{"formula": "BaSr3Co2Pd2N2", "sg": "#69", "xc": "PET-MAD-S 1.6 (machine-learned potential)", "unit cell volume (40 atoms) [Å³]": 830.8}
{"formula": "VRe6B3", "sg": "#186", "xc": "r2SCAN", "cell volume V (Z = 2) [Å³]": 234.6}
{"formula": "TiRu3", "sg": "#221", "xc": "GAM", "unit-cell volume [Å³]": 56.88, "number of atoms in the cell": 4, "volume per atom [Å³]": 14.22}
{"formula": "KIO3", "sg": "#8", "xc": "r2SCAN", "volume of the unit cell [Å³]": 710.0, "number of atoms in the cell": 40}
{"formula": "B6Sb", "sg": "#166", "xc": "r2SCAN", "volume of the conventional unit cell (hexagonal axes) [Å³]": 433.9, "number of atoms in the cell": 42}
{"formula": "CsCuF3", "sg": "#140", "xc": "PET-MAD-S 1.6 (machine-learned potential)", "volume of the conventional unit cell (Z = 4) [Å³]": 325.8}
{"formula": "LiMnRuBr6", "sg": "P312", "xc": "r2SCAN+U+rVV10", "unit cell volume [Å³]": 225.4, "number of formula units Z": 1}
{"formula": "Ca2Zr7O16", "sg": "#148", "xc": "r2SCAN", "cell volume (hexagonal axes, Z = 3) [Å³]": 930.8}
{"formula": "Pb3GeS3Se", "sg": "#160", "xc": "r2SCAN", "unit cell volume (hexagonal axes, 24 atoms) [Å³]": 616.6}
{"formula": "P4ON6", "sg": "#5", "xc": "r2SCAN+rVV10", "cell volume (22 atoms) [Å³]": 271.0}
{"formula": "antifluorite Na2Te", "xc": "PW91", "unit cell volume [Å³]": 393.8, "number of atoms in the cell": 12}
{"formula": "FeCo4", "sg": "#87", "xc": "r2SCAN", "cell volume V [Å³]": 111.4, "number of formula units Z": 2}
{"formula": "Zr3Si3N8", "sg": "Pm", "xc": "PET-MAD-S 1.6 (machine-learned potential)", "unit cell volume [Å³]": 187.1, "number of formula units Z": 1}
{"formula": "InAl4P3As2", "sg": "R3m", "xc": "PET-OMAD-S+D3(BJ) (machine-learned potential)", "cell volume (hexagonal axes, 30 atoms) [Å³]": 652.7}
{"formula": "RhAsP", "sg": "#14", "xc": "r2SCAN", "unit cell volume (Z = 4) [Å³]": 194.9, "volume per atom [Å³]": 16.24}
{"formula": "Mg2BiSbN4", "sg": "#31", "xc": "HSE06", "volume of the conventional unit cell [Å³]": 238.9, "number of atoms in the cell": 16, "volume per atom [Å³]": 14.93}
{"formula": "NaCl-type LiBr", "xc": "SCAN", "unit-cell volume [Å³]": 161.6, "number of formula units Z": 4}
{"formula": "Se", "sg": "P3121", "xc": "PET-OMAD-S+D3(BJ) (machine-learned potential)", "unit cell volume [Å³]": 67.22, "number of atoms in the cell": 3, "volume per atom [Å³]": 22.41}
{"formula": "BiTa3O9", "sg": "#62", "xc": "r2SCAN", "cell volume [Å³]": 631.8, "number of formula units Z": 4, "volume per atom [Å³]": 12.15}
{"formula": "ordered Ag3In0.5Al0.5", "sg": "#148", "xc": "r2SCAN+SOC", "unit cell volume (hexagonal axes) [Å³]": 436.3, "number of atoms in the cell": 24}
{"formula": "ordered Mg0.25Cd0.75", "sg": "#59", "xc": "r2SCAN", "unit cell volume (8 atoms) [Å³]": 168.2}
{"formula": "Na4Cu6Mg2As4SeS12", "sg": "I-42m", "xc": "r2SCAN", "volume of the conventional unit cell [Å³]": 1308, "number of atoms in the cell": 58}
{"formula": "Mo3N4", "sg": "#123", "xc": "r2SCAN", "unit cell volume (Z = 1) [Å³]": 77.14}
{"formula": "Co3GaC", "sg": "#221", "xc": "r2SCAN", "volume of the conventional unit cell [Å³]": 51.80, "number of atoms in the cell": 5}
{"formula": "shandite-type Ni3In2Se2", "xc": "r2SCAN", "cell volume V (hexagonal axes, Z = 3) [Å³]": 361.2}
{"formula": "MnV2Te4", "sg": "#227", "xc": "r2SCAN+rVV10", "unit cell volume (Z = 8) [Å³]": 1508}
{"formula": "Tl2ZnF4", "sg": "#139", "xc": "LDA", "volume of the conventional unit cell (14 atoms) [Å³]": 220.9}
{"formula": "CSi3", "sg": "#42", "xc": "PBE", "unit cell volume [Å³]": 248.6, "number of atoms in the cell": 16}
{"formula": "W4S5Se3", "sg": "#6", "xc": "BEEF-vdW", "remark": "doubtful: it relaxed to a cell whose proportions differ from the given one's by over 8%", "volume of the unit cell [Å³]": 258.9, "number of formula units Z": 1, "volume per atom [Å³]": 21.57}
{"formula": "MgMn2Cl6", "sg": "#12", "xc": "r2SCAN+rVV10", "remark": "not the ground state", "cell volume V (Z = 2) [Å³]": 403.8}
{"formula": "GeSi5", "sg": "#119", "xc": "GFN1-xTB (tight binding)", "unit-cell volume [Å³]": 268.2, "number of formula units Z": 2}
{"formula": "SrCa2Al", "sg": "#123", "xc": "LDA", "conventional cell volume (4 atoms) [Å³]": 133.3, "volume per atom [Å³]": 33.31}